Simulation summary

Within BEEF-vdW, CdCu4S5 in I-4 is found to have a heat of formation of -0.3 eV per atom.
Within GGA-PBEsol, In6GaP4As3 in R3m, no. 160 is found to have a frequency of the lowest Γ-point optical mode (negative values denote imaginary frequencies) of 27.57 cm⁻¹.
Within r²SCAN, CaLaAu3 in Cmcm, no. 63 is found to have an ε″ (interband, 3 eV) of 5.3 and an ε″ (interband, 5 eV) of 6.2.
Electrons in BeCdGe2P4 in I-4 was studied in r2SCAN+SOC, where its (S²σ/τ)_max at T = 300 K subject to abs(S) ≥ 100 μV/K equals 7.5 ×10¹⁰ W/(m K² s).